{"formula": "CaMg4Y", "sg": "P-6m2", "xc": "WC", "cell volume V (12 atoms) [Å³]": 313.1, "volume per atom [Å³]": 26.09}
{"formula": "sodium barium orthovanadate", "sg": "P-3m1", "xc": "r²SCAN+U", "unit cell volume [Å³]": 220.9, "number of atoms in the cell": 14}
{"formula": "Mo1 Ta4 V1", "sg": "I4/mmm", "xc": "N12", "unit cell volume [Å³]": 396.8, "number of formula units Z": 4, "volume per atom [Å³]": 16.53}
{"formula": "Bi1 La1 Na2 Te4", "sg": "C2/m", "xc": "r²SCAN+rVV10", "volume of the conventional unit cell (16 atoms) [Å³]": 532.0}
{"formula": "Co2PtNi2", "sg": "R-3m", "xc": "PET-OMat-S (machine-learned potential)", "conventional cell volume (hexagonal axes) [Å³]": 181.4, "number of atoms in the cell": 15}
{"formula": "Ba1 Ge1 Li4 Si2", "sg": "P4/mmm", "xc": "SevenNet-0 (machine-learned potential)", "remark": "doubtful: it relaxed to a cell whose proportions differ from the given one's by over 8%", "unit cell volume [Å³]": 172.5, "number of formula units Z": 1}
{"formula": "Ge1 Ir1", "sg": "Pnma", "xc": "PBEsol", "unit cell volume (Z = 4) [Å³]": 123.4}
{"formula": "As4 Ga7 Sb3", "sg": "R3", "xc": "PBEsol", "conventional cell volume (hexagonal axes, 42 atoms) [Å³]": 1051}
{"formula": "Sc3Pd5Ag", "sg": "P63/mcm", "xc": "r2SCAN", "unit cell volume (18 atoms) [Å³]": 304.4}
{"formula": "Nb2TiSiC4", "sg": "P3m1", "xc": "PBEsol", "unit cell volume (8 atoms) [Å³]": 101.5}
{"formula": "As2 In3 P1", "sg": "Imm2", "xc": "SevenNet-l3i5 (machine-learned potential)", "volume of the unit cell [Å³]": 343.1, "number of atoms in the cell": 12}
{"formula": "As1 S1 Th1", "sg": "P4/nmm", "xc": "r²SCAN+D4", "conventional cell volume [Å³]": 134.2, "number of formula units Z": 2, "volume per atom [Å³]": 22.37}
{"formula": "B1 N2 Sc1", "sg": "P3m1", "xc": "PET-MAD-S 1.6 (machine-learned potential)", "unit cell volume (Z = 1) [Å³]": 41.37}
{"formula": "Ag1 Hf1 Pd2", "sg": "P4/mmm", "xc": "r2SCAN", "cell volume V (Z = 1) [Å³]": 66.97}
{"formula": "Sc2V3Rh", "sg": "R-3m", "xc": "r2SCAN", "unit cell volume (hexagonal axes, Z = 3) [Å³]": 294.1, "volume per atom [Å³]": 16.34}
{"formula": "rock-salt yttrium monoantimonide", "sg": "Fm-3m", "xc": "PBEsol, at 300 K with vibrations, on the crystal relaxed again in that", "cell volume (8 atoms) [Å³]": 231.1, "volume per atom [Å³]": 28.89}